First-principles data

According to r2SCAN+U, tetragonal CoBa2Si2O7 has a volume of the conventional unit cell of 367.4 Å³, a number of atoms in the cell of 24 and a volume per atom of 15.31 Å³.